Calculated properties

r²SCAN run on MgAgAu2Zn2 (space group P-3m1, trigonal) finished: free-carrier plasma energy without interband screening = 8.04 eV, lowest unscreened intraband plasma energy over electric-field directions = 7.36 eV, energy of the lowest-lying plasmon = 11.11 eV, −ε′/ε″ (633 nm) = 2.4, opaque-surface solar absorptance α_sol = 17 %, luminous transmittance of a 10 nm thick film = 32 %
r²SCAN run on Pd13Cu2 (space group P-1, triclinic) (remark: metallic, and in good metals electrons carry most of the heat) finished: ratio of bulk modulus to shear modulus = 3.35, compressional wave velocity = 4.69 km/s, transverse sound velocity = 2.17 km/s, average sound velocity = 2.44 km/s, T_Debye = 298 K, minimum lattice thermal conductivity κ_min = 0.84 W/(m·K)
r²SCAN run on Ti3NbC4 (space group Cmmm) finished: atomic volume = 10.4 Å^3/atom
r2SCAN+rVV10 run on Sr3InP3 (space group Pnma, orthorhombic) finished: calculated density = 4.08 g/cc, energy above the lowest-energy combination of other phases = -29 meV atom⁻¹, cohesive energy = 3.90 eV per atom; vs measured: density = 4.06 g/cm³ (orthorhombic, X-ray density)
GGA-PBEsol run on In7RuSb8 (space group Fmm2, orthorhombic), close pair (remark: doubtful) finished: pair interaction energy E_int (negative values indicate attraction) = -0.455 eV
GGA-PBEsol run on NiAs-type ScTe, -1% uniaxial strain along [1-100] finished: atomic volume = 24.4 Å^3/atom
rev-vdW-DF2 run on CaZn2AlSi (space group I-4m2, tetragonal) finished: average DOS within approximately ±0.2 eV of the Fermi level = 0.186 states/eV per atom
r2SCAN+rVV10 run on C20H16N2O2 (space group P-1, triclinic) finished: elastic stiffness C24 = 2.2 GPa, elastic stiffness C25 = 4.2 GPa, elastic stiffness C26 = -4.9 GPa, elastic stiffness C34 = 3.7 GPa, elastic stiffness C35 = 12.9 GPa, elastic stiffness C36 = 1.0 GPa